Computed values

Calculations on selenium dioxide [P4₂/mbc, no. 135] (-3% biaxial strain parallel to (001), zero out-of-plane strain) with r2SCAN+D3(BJ) yield a lowest optical phonon at the zone centre (negative if imaginary) of 48.11 cm⁻¹.
With r2SCAN+D3(BJ)-ATM, we obtain for delafossite CuScO₂ [R3̄m, no. 166] (ε_[11̄00] = -0.8%, uniaxial) a lowest optical phonon at the zone centre (negative if imaginary) of 137.5 cm⁻¹, a mean electronic relative permittivity of 5.543 and a long-wavelength refractive index (mean over directions) of 2.354.
With r²SCAN, we obtain for Mn10PbSi [C2/m] a lowest optical phonon at the zone centre (negative if imaginary) of 89.67 cm⁻¹.
Calculations on SrCd2N2 [P-3m1] with vdW-DF3-opt2 yield a lowest optical phonon at the zone centre (negative if imaginary) of 101.8 cm⁻¹.
With SevenNet-0 (machine-learned potential), we obtain for Fe₃As₂ [P3̄m1, no. 164] a lowest optical phonon at the zone centre (negative if imaginary) of 69.43 cm⁻¹.
Calculations on ReK₂RbO₄ [I4̄, no. 82] (+1.6% isotropic strain within the (001) plane) with SevenNet-0 (machine-learned potential) yield a lowest optical phonon at the zone centre (negative if imaginary) of 63.13 cm⁻¹.
Calculations on ZnPb₃S₄ [P4/mmm, no. 123] (lattice parameters set to Pb₃SnS₄ values) with r²SCAN yield a lowest optical phonon at the zone centre (negative if imaginary) of -149.7 cm⁻¹.
Calculations on AlInSi2S6 [Cm] (+2.4% uniaxial strain along [100]) with MACE-MPA-0+D3(BJ) (machine-learned potential) yield a lowest optical phonon at the zone centre (negative if imaginary) of 49.72 cm⁻¹.
With r²SCAN, we obtain for Al₅N₃PAs [Imm2, no. 44] a lowest optical phonon at the zone centre (negative if imaginary) of 88.30 cm⁻¹.
With r2SCAN+D3(BJ)-ATM, we obtain for cesium tetrachlorozincate [I4/mmm, no. 139] a lowest optical phonon at the zone centre (negative if imaginary) of 16.75 cm⁻¹, a mean electronic relative permittivity of 2.869, a long-wavelength refractive index (mean over directions) of 1.694 and a birefringence (extraordinary less ordinary index) of -0.038. In the lab, Cs2ZnCl4 (Pnma) shows a refractive index of 1.59 (at 589 nm, middle principal value).
Calculations on V6AlZn [Amm2] with PET-OMat-S (machine-learned potential) yield a lowest optical phonon at the zone centre (negative if imaginary) of 81.35 cm⁻¹.
Calculations on Ga2Al3P5 [I-4m2] with r²SCAN yield a lowest optical phonon at the zone centre (negative if imaginary) of 93.82 cm⁻¹.
Calculations on ZnMgBa₂N [P4/mmm, no. 123] with GGA-PBEsol yield a lowest optical phonon at the zone centre (negative if imaginary) of 31.37 cm⁻¹.
Calculations on In2S3 [R-3c] with GGA-PBEsol yield a lowest optical phonon at the zone centre (negative if imaginary) of 62.04 cm⁻¹.
With SevenNet-0 (machine-learned potential), we obtain for Sn₃CoHf₂ [Cmmm, no. 65] a lowest optical phonon at the zone centre (negative if imaginary) of -56.38 cm⁻¹.
Calculations on PtCr [Pmma, no. 51] with PET-OMat-S (machine-learned potential) (remark: not the ground state) yield a lowest optical phonon at the zone centre (negative if imaginary) of 88.14 cm⁻¹.
Calculations on Rb2VCl3F [Immm] with CHGNet 0.3.0 (machine-learned potential) (remark: not the ground state) yield a lowest optical phonon at the zone centre (negative if imaginary) of 20.28 cm⁻¹.
Calculations on TaAg₃Te₄ [P4̄3m, no. 215] with r²SCAN yield a lowest optical phonon at the zone centre (negative if imaginary) of 36.20 cm⁻¹, a mean lattice thermal conductivity at 300 K of 2.477 W/(m K) and a mean lattice thermal conductivity at 300 K with a single isotope of each element of 2.488 W/(m K).
With HSE, we obtain for Hg₃STe₂ [Imm2, no. 44] a lowest optical phonon at the zone centre (negative if imaginary) of 22.45 cm⁻¹.
With HSE, we obtain for CsHHfF₆ [P1, no. 1] (lattice parameters set to TlHHfF₆ values) a lowest optical phonon at the zone centre (negative if imaginary) of 30.23 cm⁻¹.
With GGA-PBEsol, we obtain for InIrY₂ [P4/mmm, no. 123] a lowest optical phonon at the zone centre (negative if imaginary) of 78.96 cm⁻¹.
Calculations on scandium(III) sulfide [R3̄, no. 148] (at p = 0.5 GPa) with r²SCAN yield a lowest optical phonon at the zone centre (negative if imaginary) of 131.4 cm⁻¹, a mean electronic relative permittivity of 6.991, a long-wavelength refractive index (mean over directions) of 2.644 and a birefringence (extraordinary less ordinary index) of -0.122.
Calculations on ScAl4N5 [I-4m2] with GGA-PBEsol yield a lowest optical phonon at the zone centre (negative if imaginary) of 142.4 cm⁻¹.
Calculations on wurtzite indium phosphide (ε_[11̄00] = +1.5%, uniaxial) with GFN1-xTB (tight binding) yield a lowest optical phonon at the zone centre (negative if imaginary) of 46.25 cm⁻¹.
Calculations on D022 Ni₃V [I4/mmm, no. 139] (ε_[001] = +1.6%, uniaxial) with CHGNet 0.3.0 (machine-learned potential) yield a lowest optical phonon at the zone centre (negative if imaginary) of 123.9 cm⁻¹.
Calculations on AgYSrSSe₂ [Cmcm, no. 63] with PET-MAD-S 1.6+D3(BJ) (machine-learned potential) yield a lowest optical phonon at the zone centre (negative if imaginary) of 59.00 cm⁻¹, a mean lattice thermal conductivity at 300 K of 1.855 W/(m K) and a mean lattice thermal conductivity at 300 K with a single isotope of each element of 1.867 W/(m K).
Calculations on ε1-copper germanide [Pmmn, no. 59] with MACE-MPA-0 (machine-learned potential) yield a lowest optical phonon at the zone centre (negative if imaginary) of 83.67 cm⁻¹.
With MACE-MPA-0 (machine-learned potential), we obtain for Rh₄LaCaGe₄ [P4/mmm, no. 123] a lowest optical phonon at the zone centre (negative if imaginary) of 55.57 cm⁻¹.
Calculations on ZnScPO [P4/nmm, no. 129] with PET-OMAD-S (machine-learned potential) yield a lowest optical phonon at the zone centre (negative if imaginary) of 35.55 cm⁻¹.
With GGA-PBEsol, we obtain for SrMg2P2 [P-3m1] a lowest optical phonon at the zone centre (negative if imaginary) of 130.3 cm⁻¹, a mean lattice thermal conductivity at 300 K of 6.911 W/(m K), a lattice thermal conductivity across the c axis at 300 K of 7.362 W/(m K), a lattice thermal conductivity along the c axis at 300 K of 6.008 W/(m K) and a mean lattice thermal conductivity at 300 K with a single isotope of each element of 6.998 W/(m K).
With r²SCAN, we obtain for Zr₄YO₉ [P1, no. 1] a lowest optical phonon at the zone centre (negative if imaginary) of 90.65 cm⁻¹.
Calculations on TaNb2MoP4 [Pmm2] with GGA-PBEsol yield a lowest optical phonon at the zone centre (negative if imaginary) of 81.82 cm⁻¹, an electron-phonon coupling constant λ of 0.261 and an electrons' mean free path at 300 K of 7.018 nm.